Calculated properties

Fe2PrSi2 (I4/mmm) / r²SCAN / rigidity modulus 68.7 GPa / Young's modulus 172 GPa / Poisson's coefficient ν 0.26 / density ρ 6.12 g/cm^3 / bulk modulus of elasticity 117 GPa / universal anisotropy index A^U 0.23
Fe4O9P2 (P2_1/c) / r²SCAN+U / net spin moment 0.5 Bohr magnetons per atom